Simulation summary

ZnLaLuSiO6 [R3] by PBEsol (remark: without LO-TO splitting) -> highest optical phonon frequency at Γ 733 cm-1